Calculations on a Ge substitutional on Hf in glassy O₀.₆₆₆₇Hf₀.₃₃₃₃ (⟨…⟩ over sites) with HSE06 (remark: this method failed its lab check; a learned potential made the glass) yield a (0/2-) thermodynamic transition level above the valence band edge of 3.41 eV and a (0/2-) thermodynamic transition level below the conduction band edge of 2.20 eV.
Calculations on a F substitutional on Se in tetragonal MgCdZn₂Se₄ (#121) with HSE06 yield a (+/-) thermodynamic transition level above the valence band edge of 2.14 eV and a (+/-) thermodynamic transition level below the conduction band edge of 0.29 eV.
With r2SCAN+rVV10 with HSE06 band edges, we obtain for N on S's site in Cu2MoS4 (P-42m) a (0/-) thermodynamic transition level above the valence band edge of 0.90 eV and a (0/-) thermodynamic transition level below the conduction band edge of 0.93 eV.
Calculations on a Ga substitutional on Si adjacent to interstitial Na in α-quartz silicon dioxide (#154) with PBE0 yield a (+/0) thermodynamic transition level above the valence band edge of 0.90 eV.
Calculations on interstitial H in monoclinic Ca₂Sb₂S₅ (#14) with r2SCAN+rVV10 with HSE06 band edges yield a (+/-) thermodynamic transition level above the valence band edge of 1.19 eV and a (+/-) thermodynamic transition level below the conduction band edge of 0.95 eV.
Calculations on an Au substitutional on Ti in rutile titania (#136) with r2SCAN with HSE06 band edges (remark: further charges may be stable) yield a (+/-) thermodynamic transition level above the valence band edge of 1.65 eV, a (+/-) thermodynamic transition level below the conduction band edge of 1.73 eV, a (-/2-) thermodynamic transition level above the valence band edge of 2.22 eV, a (-/2-) thermodynamic transition level below the conduction band edge of 1.17 eV, a (2-/3-) thermodynamic transition level above the valence band edge of 2.44 eV and a (2-/3-) thermodynamic transition level below the conduction band edge of 0.95 eV.
With HSE06, we obtain for interstitial H in β-tantalum oxynitride a (+/-) thermodynamic transition level above the valence band edge of 2.88 eV and a (+/-) thermodynamic transition level below the conduction band edge of 0.28 eV.
Calculations on Cl on O's site next to Ti on Ga's site in beta-Ga2O3 (C2/m) with PBE0 yield a (2+/+) thermodynamic transition level above the valence band edge of 3.27 eV.
With HSE06, we obtain for a Sn substitutional on In in orthorhombic strontium indium sulfide (#70) (Wyckoff site 32h, x = 0.12, y = 0.25, z = 0.49) (remark: further charges may be stable) a (+/-) thermodynamic transition level above the valence band edge of 2.53 eV and a (+/-) thermodynamic transition level below the conduction band edge of 0.69 eV.
Calculations on Li on Ca's site in CaAlTaO5 (C2/c) with r2SCAN with HSE06 band edges yield a (0/-) thermodynamic transition level above the valence band edge of 1.26 eV and a (0/-) thermodynamic transition level below the conduction band edge of 4.28 eV.
Calculations on a missing O atom in triclinic BiCuW₂O₈ (#2) (Wyck. 2i, x/a = 0.5, y/b = 0.73, z/c = 0.92) with DD-RSH-CAM yield a (2+/+) thermodynamic transition level above the valence band edge of 1.49 eV, a (2+/+) thermodynamic transition level below the conduction band edge of 1.73 eV, a (-/2-) thermodynamic transition level above the valence band edge of 2.47 eV and a (-/2-) thermodynamic transition level below the conduction band edge of 0.75 eV.
Calculations on C on As's site in Na8GeAs4 (Fd-3m) with r2SCAN with HSE06 band edges (remark: further charges may be stable) yield a (2+/0) thermodynamic transition level above the valence band edge of 0.40 eV and a (2+/0) thermodynamic transition level below the conduction band edge of 0.31 eV.
With HSE06, we obtain for C on Bi's site in Al2BiSb (I-42d) a (0/-) thermodynamic transition level above the valence band edge of 0.03 eV and a (0/-) thermodynamic transition level below the conduction band edge of 1.24 eV.
With HSE06, we obtain for a F substitutional on Se in monoclinic YSc₂In₃Se₆ (#12) (Wyck. 4i, x/a = 0.28, y/b = 0, z/c = 0.8) (remark: further charges may be stable) a (+/0) thermodynamic transition level above the valence band edge of 0.71 eV and a (+/0) thermodynamic transition level below the conduction band edge of 0.02 eV.
With HSE06, we obtain for interstitial H in wurtzite indium(III) antimonide a (+/0) thermodynamic transition level above the valence band edge of 0.37 eV and a (+/0) thermodynamic transition level below the conduction band edge of 0.00 eV.
With r²SCAN, we obtain for a C substitutional on O adjacent to a W substitutional on In in bixbyite indium sesquioxide (remark: a level of C_O–W_In may be missing) a (3+/+) thermodynamic transition level above the valence band edge of 1.00 eV.
With r2SCAN with HSE06 band edges, we obtain for a Ta substitutional on W in scheelite-type barium tungstate (remark: further charges may be stable) a (0/-) thermodynamic transition level above the valence band edge of 1.86 eV and a (0/-) thermodynamic transition level below the conduction band edge of 4.46 eV.
Calculations on a Ge substitutional on La adjacent to a missing O atom in A-type lanthanum(III) oxide with HSE06 yield a (3+/+) thermodynamic transition level above the valence band edge of 2.87 eV, a (3+/+) thermodynamic transition level below the conduction band edge of 2.43 eV, a (+/-) thermodynamic transition level above the valence band edge of 4.08 eV, a (+/-) thermodynamic transition level below the conduction band edge of 1.22 eV, a (-/3-) thermodynamic transition level above the valence band edge of 4.29 eV and a (-/3-) thermodynamic transition level below the conduction band edge of 1.01 eV.
With r2SCAN with HSE06 band edges, we obtain for an Er substitutional on Zr in cubic zirconium oxysulfide (remark: further charges may be stable; 4f levels left out) a (0/-) thermodynamic transition level above the valence band edge of 0.23 eV and a (0/-) thermodynamic transition level below the conduction band edge of 3.31 eV.
Calculations on a F substitutional on O adjacent to a Li substitutional on Be in wurtzite beryllia with PBE0 yield a (+/0) thermodynamic transition level above the valence band edge of 0.60 eV and a (0/2-) thermodynamic transition level above the valence band edge of 8.94 eV.
With HSE06, we obtain for antisite Au on the Sc sublattice in triclinic Au₃ScO₆ (#2) a (+/0) thermodynamic transition level above the valence band edge of 0.71 eV, a (+/0) thermodynamic transition level below the conduction band edge of 1.82 eV, a (0/-) thermodynamic transition level above the valence band edge of 1.63 eV, a (0/-) thermodynamic transition level below the conduction band edge of 0.91 eV, a (-/2-) thermodynamic transition level above the valence band edge of 2.12 eV and a (-/2-) thermodynamic transition level below the conduction band edge of 0.42 eV.
With HSE06, we obtain for Sm on Mo's site in Al2MoO6 (P42/mnm) (remark: 4f levels left out) a (2-/3-) thermodynamic transition level above the valence band edge of 0.94 eV and a (2-/3-) thermodynamic transition level below the conduction band edge of 1.27 eV.
With HSE06, we obtain for F on Se's site in HgIn4As4Se (R3m) a (+/0) thermodynamic transition level above the valence band edge of 0.30 eV and a (+/0) thermodynamic transition level below the conduction band edge of 0.00 eV.
With DD-RSH-CAM, we obtain for the Te self-interstitial in orthorhombic Y₂TeSe₂ (#71) (remark: further charges may be stable) a (4+/0) thermodynamic transition level above the valence band edge of 0.23 eV, a (4+/0) thermodynamic transition level below the conduction band edge of 2.19 eV, a (0/-) thermodynamic transition level above the valence band edge of 2.08 eV, a (0/-) thermodynamic transition level below the conduction band edge of 0.33 eV, a (-/2-) thermodynamic transition level above the valence band edge of 2.30 eV and a (-/2-) thermodynamic transition level below the conduction band edge of 0.11 eV.